DFT (PBE) predicts that Cs2SiTe3 (C2/m, no. 12) has a unit-cell volume of 1195 Å³ and a number of formula units Z of 4.
PBE+D3(BJ) gives epsilon-GaSe a unit-cell volume of 195.4 Å³ and a number of atoms in the cell of 8.
HSE06 hybrid DFT predicts that InAl3N3As (Pm) has a cell volume of 112.1 Å³ and a number of formula units Z of 1.
DFT (PBEsol) predicts that BaFe2LaO5 (P4/mmm, no. 123) has a unit cell volume (9 atoms) of 114.3 Å³ and a volume per atom of 12.70 Å³.
DFT (PBEsol) gives AsTi2 (Pnma, no. 62) a unit cell volume (Z = 4) of 186.3 Å³.
DFT-LDA predicts that full-Heusler Co2FeGa has a cell volume V (Z = 4) of 173.0 Å³ and a volume per atom of 10.81 Å³.
r2SCAN meta-GGA gives AgF2Na (C2/m, no. 12) a unit-cell volume (8 atoms) of 119.6 Å³.
DFT (PBEsol) predicts that Ba2CaMgSe4 (P2/m, no. 10) has a unit-cell volume (Z = 1) of 228.5 Å³ and a volume per atom of 28.56 Å³.